First-principles data

| crystal | symmetry | functional | result |
|---|---|---|---|
| Cr2MnB4 | Immm | DFT (PBEsol) | unit cell volume (14 atoms) 108.8 Å³ |
| MnCuPO5 | P-1 | r2SCAN meta-GGA | unit cell volume (Z = 2) 177.0 Å³ |
| UN2 | Fm-3m | r2SCAN meta-GGA | unit-cell volume (12 atoms) 145.8 Å³; volume per atom 12.15 Å³ |
| WTaCSi | R3m | r2SCAN meta-GGA | unit cell volume (hexagonal axes, 12 atoms) 162.6 Å³ |
| manganese phosphorus trisulfide (MnPS3) | C2/m | rev-vdW-DF2 | unit cell volume (20 atoms) 398.6 Å³ |
| Ga3Ru | P42/mnm | PET-OMat-S (machine-learned potential) | unit cell volume 290.5 Å³; number of formula units Z 4 |
| Sn8Pd40Y7La | I4/mmm | r2SCAN meta-GGA | unit cell volume (112 atoms) 2025 Å³ |
| TaNb2Ru6Pt3 | C2/m | HSE03 | conventional cell volume (24 atoms) 349.7 Å³; volume per atom 14.57 Å³ |